First-principles data

r²SCAN+U gives Cl7Cs2Pu2 (Cmmm, orthorhombic) a spin polarisation of current of 100 %.
r²SCAN+rVV10 predicts that LiPu2Cl8 (C2/m) has a spin polarisation of current of 100 %.
r²SCAN gives NaO6Sr2W (P21/c, monoclinic) a spin polarisation of current of -100 %.
r²SCAN predicts that O5Pu2S2Ti2 (I4/mmm, tetragonal) has a spin polarisation of current of 99 %.